Calculations on AlGa3Ag4Ca2 [P-4m2] with DFT-r2SCAN yield a reflectance (450 nm) of 64 %, a reflectance (550 nm) of 76 %, a reflectance (633 nm) of 77 % and a reflectance (650 nm) of 77 %.
Calculations on Cr2YSi2 [I4/mmm] with DFT-r2SCAN yield a reflectance (450 nm) of 41 %, a reflectance (550 nm) of 50 %, a reflectance (633 nm) of 54 % and a reflectance (650 nm) of 53 %.
Calculations on AuSc3O [I4/mcm] with DFT-r2SCAN yield a reflectance (450 nm) of 42 %, a reflectance (550 nm) of 42 %, a reflectance (633 nm) of 48 % and a reflectance (650 nm) of 49 %.
With DFT-r2SCAN, we obtain for ZrYP2 [R-3m] a reflectance (450 nm) of 39 %, a reflectance (550 nm) of 33 %, a reflectance (633 nm) of 31 % and a reflectance (650 nm) of 30 %.
With DFT-r2SCAN, we obtain for SnGa7 [Fm-3m] a reflectance (450 nm) of 92 %, a reflectance (550 nm) of 92 %, a reflectance (633 nm) of 91 % and a reflectance (650 nm) of 91 %.
Calculations on Rh4Sn3P [Pm] with DFT-r2SCAN yield a reflectance (450 nm) of 46 %, a reflectance (550 nm) of 51 %, a reflectance (633 nm) of 52 % and a reflectance (650 nm) of 52 %.
Calculations on SrRhAl4 [Pmma] with DFT-r2SCAN yield a reflectance (450 nm) of 56 %, a reflectance (550 nm) of 54 %, a reflectance (633 nm) of 56 % and a reflectance (650 nm) of 56 %.
With DFT-r2SCAN, we obtain for PtCu2Sn4 [R-3m] a reflectance (450 nm) of 69 %, a reflectance (550 nm) of 66 %, a reflectance (633 nm) of 66 % and a reflectance (650 nm) of 67 %.
Calculations on Ga2Pt3NiY2 [P3m1] with DFT-r2SCAN yield a reflectance (450 nm) of 46 %, a reflectance (550 nm) of 55 %, a reflectance (633 nm) of 58 % and a reflectance (650 nm) of 59 %.
With DFT-r2SCAN, we obtain for NbCu2 [P6/mmm] a reflectance (450 nm) of 64 %, a reflectance (550 nm) of 65 %, a reflectance (633 nm) of 66 % and a reflectance (650 nm) of 66 %.
With DFT-r2SCAN, we obtain for ordered SrGa1.5Al0.5 [Fmmm] a reflectance (450 nm) of 38 %, a reflectance (550 nm) of 37 %, a reflectance (633 nm) of 53 % and a reflectance (650 nm) of 53 %.
Calculations on Zn3Cu2Ce [P6/mmm] with DFT-r2SCAN yield a reflectance (450 nm) of 44 %, a reflectance (550 nm) of 62 %, a reflectance (633 nm) of 67 % and a reflectance (650 nm) of 67 %.
Calculations on PbTl2Ca3 [Cmmm] with DFT-r2SCAN yield a reflectance (450 nm) of 44 %, a reflectance (550 nm) of 65 %, a reflectance (633 nm) of 77 % and a reflectance (650 nm) of 78 %.
Calculations on RhCaGe2 [Cmcm] with DFT-r2SCAN yield a reflectance (450 nm) of 41 %, a reflectance (550 nm) of 47 %, a reflectance (633 nm) of 55 % and a reflectance (650 nm) of 55 %.
Calculations on Sn3Pd4SrBa2 [P-4m2] with DFT-r2SCAN yield a reflectance (450 nm) of 40 %, a reflectance (550 nm) of 40 %, a reflectance (633 nm) of 54 % and a reflectance (650 nm) of 54 %.
With DFT-r2SCAN, we obtain for Ni2Ca2Ge3 [Cmcm] a reflectance (450 nm) of 41 %, a reflectance (550 nm) of 40 %, a reflectance (633 nm) of 42 % and a reflectance (650 nm) of 42 %.